{"formula": "Nb3N2", "sg": "R-3c, rhombohedral", "case": "(01-15) face", "xc": "r2SCAN meta-GGA", "WF [eV]": 3.40}
{"formula": "TiRuGe", "sg": "Ima2", "case": "(101) surface, ending in RuGe over TiRu", "xc": "r2SCAN meta-GGA", "WF [eV]": 4.67}
{"formula": "Fe5CoGe6", "sg": "P2/m, monoclinic", "case": "(1 0 0) face, terminated by 0.5 Ge (out of FeGe3), with half a plane of FeCo, FeGe2.5 (out of FeGe3) and 2 Fe beneath", "xc": "r2SCAN meta-GGA", "WF [eV]": 4.60}
{"formula": "Co3Ni", "sg": "R-3m", "case": "(11-20) surface, 7.3 Å film", "xc": "vdW-DF-C09", "WF [eV]": 4.24}
{"formula": "Mg2ZrTi", "sg": "P4mm, tetragonal", "case": "(1 1 0) face, film thickness 10.5 Å", "xc": "r2SCAN meta-GGA", "WF [eV]": 3.52}
{"formula": "Hf3P", "sg": "P42/n, tetragonal", "case": "(1 2 1) face", "xc": "r2SCAN meta-GGA", "WF [eV]": 3.66}
{"formula": "ZrRhGa", "sg": "P-62m, hexagonal", "case": "(10-10) face, film thickness 18.7 Å", "xc": "GGA-PBEsol", "WF [eV]": 4.10}
{"formula": "Mg3PtPd2Ga3", "sg": "P-62m, hexagonal", "case": "(10-10) face, film thickness 12.0 Å", "xc": "TM", "WF [eV]": 4.04}
{"formula": "V2MoO8", "sg": "C2/m", "case": "(201) surface, ending in half a plane of MoO over O", "xc": "r2SCAN meta-GGA", "WF [eV]": 6.60}
{"formula": "CsCl-type CoSi", "sg": "Pm-3m", "case": "(111) surface, ending in half a plane of Si over Co", "xc": "r2SCAN meta-GGA", "WF [eV]": 4.81, "lab value": "CoSi (P213): work function = 4.87 eV (polycrystal)"}
{"formula": "Mg4Rh7P6", "sg": "Im-3m, cubic", "case": "(1 0 0) face, Rh5P4-terminated, with P beneath", "xc": "r2SCAN meta-GGA", "WF [eV]": 5.16}
{"formula": "Ru4RhAl5", "case": "(110) film, about 9 Å thick ({310} on the underlying cubic axes)", "xc": "vdW-DF3-opt1", "WF [eV]": 4.42}